First-principles data

We ran r2SCAN with HSE06 band edges on Nb vacancy in Li8TaNb7O24 (R3) (site 9b at 0.17 0.83 0.11) (remark: further charges may be stable) and found that its number of unpaired electrons in the +2 charge state is 1, its number of unpaired electrons in the 0 charge state is 1 and its number of unpaired electrons in the -5 charge state is 0.00.
We ran r2SCAN with HSE06 band edges on the Zr_{Nd} defect in NdOCl (neodymium oxychloride) (P4/nmm) (in the growth that favours it most) and found that its formation energy for EF in the middle of the band gap is -0.47 eV.
We ran r2SCAN on Dy2MgGe2 (P4/mbm) and found that its compression modulus is 80 GPa.
We ran r2SCAN on a S_{O}-Be_{Ga} pair in beta-gallium oxide (C2/m) (remark: S_O(+4) may not be converged; the host may rearrange around S_O(+4)) and found that its pairing energy (Be_{Ga}^{-} + S_{O}^{4+} → (Be_{Ga}-S_{O})^{3+}, isolated defects minus complex) is 2.65 eV.